Calculated properties

PtC4O2N2H10Cl2 (P-1) by r2SCAN+rVV10 → energy above the convex hull 352 meV atom⁻¹, cohesive energy Ec 4.03 eV atom⁻¹, density 2.94 g/cm^3, heat of formation with spin-orbit effects included -0.300 eV atom⁻¹
RbLiNpBr6 (P-31c) by r2SCAN+rVV10 → electron band mass 46.00 m_e
HgInPSe (R3m) by r2SCAN+rVV10 → mean phonon frequency 154 1/cm, Debye temperature from the mean phonon frequency 296 K, largest phonon DOS gap 83 1/cm, phonon zero-point energy EZP 28.7 meV atom⁻¹, heat capacity per unit mass at constant volume and 298 K 0.220 J g⁻¹ K⁻¹
Cs3Y2Br9 (R-3c), at 300 K by r2SCAN+rVV10 → 50% thermal conductivity accumulation frequency at 100 nm grain size 26 1/cm, 90% thermal conductivity accumulation frequency at 100 nm grain size 211 1/cm
Na5Eu4Si4O16F (I-4) by r2SCAN → O 2p orbital occupancy per atom 5.1, occupied O 2p band center relative to the valence band maximum -2.28 eV, F 2p orbital occupancy per atom 5.6, occupied F 2p band center relative to the valence band maximum -3.42 eV
La3Rh7As4 (C2/m) by r2SCAN → As 4s orbital occupancy per atom 1.5, As 4s-band center vs. EF (occupied states) -11.90 eV, As 4p orbital occupancy per atom 3.4, As 4p-band center vs. EF (occupied states) -4.35 eV
Rh5TiMg2B2(210) surface (P4/mbm), terminated by Rh (out of Rh2B2) over Mg, Mg, TiRh3, Mg, Mg, Rh2B2 and Rh by r2SCAN → E_vac − EF 4.1 eV
non-crystalline GeSeS (atomic ratio Ge:Se:S = 8:36:56) by r2SCAN+rVV10 (remark: a learned potential made the glass; this method failed its lab check; its conductivities tend to be low) → harmonic Allen-Feldman heat conductivity at 300 K 0.128 W/(m K), thermal diffusivity κ/(ρc) at 300 K 0.0989 mm²/s
Cu3Li2SbO8 (R-3) by r2SCAN → density of states effective mass for electrons 2.6 m_e, 300 K effective density of conduction-band states NC 1.1e+20 cm⁻³, CB1–CB2 separation 0.63 eV, mh* 3.4 m_e, valence-band density-of-states effective mass 6.4 m_e, effective DOS Nv (T = 300 K) 4.1e+20 cm⁻³
Sn2MnO2Cl2 (C2/m), spins up-up-down by rev-vdW-DF2 → theoretical band-gap energy 1.0 eV
FeCoMg14O16 (P4/mmm) by r2SCAN+U and HSE06 → frequency of the strongest IR mode 390 1/cm, highest infrared intensity among the vibrational modes 9832 km/mol, total infrared intensity 19216 km/mol, highest infrared-active longitudinal optical mode frequency 704 1/cm
ordered SrGe0.75Si0.25 (Pmm2) by r2SCAN → ΔEf -0.7 eV atom⁻¹
ordered Mg0.75Zn0.25O (Cm) by r2SCAN → κL along a at 300 K (BTE, r2SCAN) 31.87 W/(m K), BTE-calculated b-direction phonon thermal conductivity κph at 300 K in r2SCAN 41.52 W/(m K), lattice thermal conductivity along [001] at 300 K obtained by solving the BTE with r2SCAN force constants 30.71 W/(m K), phonon MFP at 50% of cumulative κL at 300 K from the Boltzmann transport equation with r2SCAN 66.6 nm, isotope-pure κph at T = 300 K, averaged over directions (BTE, r2SCAN) 37.13 W/(m K), four-phonon contribution to the total scattering rate of heat-carrying phonons at 300 K (r2SCAN) 4.5 %
HfSn2 (P6222) by r2SCAN → elastic modulus c11 194 GPa, elastic modulus c12 48.8 GPa, elastic modulus c13 45.9 GPa, elastic modulus c33 251 GPa, elastic modulus c44 42.0 GPa
YFe2Al2B (P4/mmm) by r2SCAN → ΔEf -0.3 eV atom⁻¹
PtS (platinous sulfide) (P4_2/m), substitutional phosphorus on the sulfur site, in the growth that favours it most by r2SCAN with HSE06 band edges → E_f(q = 0, EF = E_VBM) 1.32 eV, E_f(q = -1, EF = E_VBM) 1.38 eV